DFT results

[r2SCAN] Ba₂ZnNbO₆ in No. 225: magnetisation μ_0M = 0.086 T, DOS spin polarization at E_F = -91 %
[r2SCAN] La₂CeCuS₅ in No. 36: magnetisation μ_0M = 0.053 T, DOS spin polarization at E_F = 85 %